Computed values

Formula; Space group; Theory; Result
PbFe2Ba3O9; P-3m1, no. 164; GGA-PBEsol; "unit cell volume 196.1 Å³; number of atoms in the cell 15"
Mn5Pd5B2; I-4; GGA-PBE; conventional cell volume (Z = 4) 620.2 Å³
Pb2SeTe; Pmn21; rev-vdW-DF2; "volume of the unit cell 257.1 Å³; number of atoms in the cell 8"
TaHf2NbC4; Pmmm; PET-OMat-S (machine-learned potential); "volume of the conventional unit cell 102.0 Å³; number of atoms in the cell 8"
NaLiS2; P3m1; SevenNet-l3i5 (machine-learned potential); "cell volume V 157.5 Å³; number of formula units Z 2"
NiIrMnTa; Pmmm, no. 47; r²SCAN; "volume of the unit cell 54.96 Å³; number of atoms in the cell 4; volume per atom 13.74 Å³"
antifluorite sodium telluride; -; GGA-PBE; unit cell volume (12 atoms) 395.4 Å³
Co7Ge; Pmm2, no. 25; r²SCAN; cell volume (8 atoms) 88.08 Å³